Calculated properties

| formula | symmetry | method | result |
|---|---|---|---|
| W2IrRh | P4/mmm | DFT (PBEsol) | volume of the unit cell 58.38 Å³; number of atoms in the cell 4; volume per atom 14.59 Å³ |
| TiSn₄S₈Se₂ | C2/m, monoclinic | PET-OMat-S+D3(BJ) (machine-learned potential) | unit-cell volume (30 atoms) 676.6 Å³; volume per atom 22.55 Å³ |
| ZrTa₂C | Cmmm, orthorhombic | vdW-DF-cx | cell volume V (Z = 2) 128.0 Å³; volume per atom 16.00 Å³ |
| Pb₃SnTi₂O₉ | P4/mmm, tetragonal | PBE+U | conventional cell volume (Z = 1) 197.1 Å³ |
| Ba₁₆Cu₃₁InO₃₂ | C2/m, monoclinic | hybrid DFT (HSE06) | volume of the conventional unit cell (160 atoms) 2706 Å³; volume per atom 16.91 Å³ |
| Mn₂Tc₂O₇ | I4₁/amd, tetragonal | PBE+U | unit-cell volume (Z = 4) 514.8 Å³; volume per atom 11.70 Å³ |
| MgAg₂Sn | P4/mmm, tetragonal | SevenNet-l3i5 (machine-learned potential) | unit cell volume 81.06 Å³; number of formula units Z 1 |
| Ti₆VMoC₆N₂ | Pm, monoclinic | PET-OMAD-S (machine-learned potential) | unit cell volume (Z = 1) 153.6 Å³; volume per atom 9.602 Å³ |
| LiCo₂Ge | Fm3̄m, cubic | DFT (r2SCAN) | unit-cell volume 172.3 Å³; number of formula units Z 4 |
| IrCo4Ag | P3m1 | MACE-MPA-0 (machine-learned potential) | unit cell volume 77.18 Å³; number of atoms in the cell 6 |
| CaCd₂As₂ | P3̄m1, trigonal | DFT (PBE) | volume of the conventional unit cell (Z = 1) 123.7 Å³; volume per atom 24.74 Å³ |
| RbKMg2BiSb | Aem2 | DFT (r2SCAN) | unit cell volume (48 atoms) 1632 Å³ |
| α-Ge₃N₄ | - | PET-OMAD-S (machine-learned potential) | cell volume V (Z = 4) 348.4 Å³ |
| Fe₂MoO₆ | P4₂/mmc, tetragonal | DFT (PBE) | unit cell volume (18 atoms) 603.7 Å³ |
| TaRu₂ | I4/mmm, tetragonal | DFT (r2SCAN) | volume of the unit cell (6 atoms) 90.46 Å³ |
| TiPtNi2 | P4/mmm | LAK | conventional cell volume 52.79 Å³; number of formula units Z 1 |
| LaYSbTe | R3m | MACE-MPA-0 (machine-learned potential) | volume of the unit cell (hexagonal axes, 12 atoms) 385.3 Å³ |
| TiNbMoSb2Te5 | Cm | r2SCAN+rVV10 | unit cell volume 932.4 Å³; number of formula units Z 4 |
| Na₂BeI₄ | Pnma, orthorhombic | r2SCAN+rVV10 | volume of the conventional unit cell 968.8 Å³; number of formula units Z 4; volume per atom 34.60 Å³ |
| Na₂PdPtCuAg | P1̄, triclinic | DFT (r2SCAN) | unit cell volume 105.7 Å³; number of atoms in the cell 6; volume per atom 17.62 Å³ |
| TeO₃ | Pnnm, orthorhombic | r2SCAN+D3(BJ)+SOC | unit cell volume (16 atoms) 187.0 Å³ |
| Sb₂Ga₂Al₃As₇ | R3m, rhombohedral | DFT (r2SCAN) | unit cell volume (hexagonal axes, 42 atoms) 1084 Å³ |
| La6AsS5 | C2/m | DFT (r2SCAN) | unit cell volume 628.1 Å³; number of formula units Z 2 |
| NbWTi2O8 | Immm | DFT (PBEsol) | volume of the unit cell 261.4 Å³; number of atoms in the cell 24 |